According to SevenNet-0 (machine-learned potential), AgAu2Sn (R3m) has a lowest q = 0 optical phonon frequency ν_opt (minus sign if imaginary) of 39.18 cm⁻¹. At the PET-OMat-S (machine-learned potential) level, B7NP6 (I-4m2) shows a lowest q = 0 optical phonon frequency ν_opt (minus sign if imaginary) of 34.05 cm⁻¹.